| compound | space group | method | Poisson's ratio (Voigt–Reuss–Hill average) | speed of sound (longitudinal, polycrystalline) [km/s] | transverse elastic wave velocity in the polycrystal [km/s] | θD from elastic constants [K] |
|---|---|---|---|---|---|---|
| cubic Cu4IrMo | F-43m | DFT (PBEsol) | 0.322 | 5.461 | 2.800 | 405.9 |